Simulation summary

tetragonal Ag9Zn2Ga (space group P4/mmm, No. 123) / r2SCAN / volume 16.6 Å³ per atom
monoclinic Au7Ag2In2 (space group C2/m, No. 12) / r2SCAN / volume 19.3 Å³ per atom
Li2CePN (space group I4/mcm) / r2SCAN / field gradient Vzz (N) -1.61 ×10²¹ V/m² / field gradient's asymmetry (N) 0.00 / quadrupole coupling size (N) 0.797 MHz / highest NQR line (N) 0.598 MHz
W5Mo (space group C2/m), (100) surface, 4.7 Å film / r2SCAN / density of states within about 0.2 eV of the Fermi level 1.466 states/eV per atom
orthorhombic Sc3Se2S (space group Immm, No. 71) / r2SCAN / elastic constant (C11) 146 GPa / elastic constant (C12) 33.8 GPa / elastic constant (C13) 75.6 GPa / elastic constant (C22) 220 GPa / elastic constant (C23) 41.6 GPa / elastic constant (C33) 144 GPa
Cu5MnF12 (space group C2/m) / r2SCAN+U / energy above hull 13 meV/atom / density 4.78 g/cm³
orthorhombic SrV2O6 (space group Pnma, No. 62), T = 600 K / r2SCAN / median speed (heat carriers along the worst direction) 1.9 km/s / median lifetime (heat carriers along the worst direction) 2.6 ps
TeSeO4 (space group Cc), (100) surface, ending in O over TeSeO2 / r2SCAN / mean surface energy 0.38 J/m² / mean tensile surface stress averaged over directions 0.0 N/m